Simulation summary

| formula | space group | method | remark | result |
|---|---|---|---|---|
| Rh3SnB | Pm-3m | r2SCAN | - | net moment per formula unit 0.00 μB |
| rhombohedral Ru₃RhCo₃ | R3m | r2SCAN | another spin order may be lower | net moment 6.97 μB/formula unit |